Simulation summary

Compound, Symmetry, System, Method, Remark, Result
indium(I) selenide (In2Se), "P-3m1, no. 164", "(10-11) facet, 8.9 Å film", rMS-RPBEl, doubtful: it includes the strain energy of another functional's geometry, surface energy 0.21 J m⁻²
Zn2CdO3, "Cc, no. 9", -, r²SCAN, -, Fröhlich polaron binding energy E_p (hole) 97 meV; Fröhlich binding energy for electrons 28 meV
Ge3TeSe2 (11-20), "P3m1, no. 156", -, r2SCAN+rVV10, -, surface energy 0.40 J m⁻²
MoHf4Ge3, "I4/mcm, no. 140", -, r²SCAN, -, magnetization M 0.00 μ_B/atom
monolayer ZrS2 on Rh(100), -, -, r2SCAN+rVV10, -, unrelaxed separation energy per unit area 2.259 J m⁻²; interfacial spacing 1.882 Å; contact work function 5.212 eV; vacuum level shift on adding the 2D layer 0.056 eV
Au2TiHf, "P4mm, no. 99", -, PET-OMat-S (machine-learned potential), -, lowest zone-centre optic mode frequency (negative when imaginary) 92.28 cm⁻¹
C4H10NO5P, "P-1, no. 2", -, r2SCAN+rVV10, -, average partial charge on carbon by Bader partitioning 0.84 e; average partial charge on hydrogen by Bader partitioning 0.12 e; average partial charge on phosphorus by Bader partitioning 3.81 e; average partial charge on oxygen by Bader partitioning -1.34 e; average partial charge on nitrogen by Bader partitioning -1.65 e
C4H9N7, "P21/m, no. 11", -, HSEsol, -, computed minimum direct band gap 6.584 eV